First-principles data

| Compound | Space group | Functional | Remark | Result |
|---|---|---|---|---|
| VPd2Cu | I4/mmm | BLYP | - | net magnetic moment 0.00 μB per formula unit |
| Fe$_{2}$NiPt$_{4}$In | Fmmm, No. 69 | r2SCAN+rVV10 | another spin order may be lower | total magnetic moment 8.35 μB per formula unit |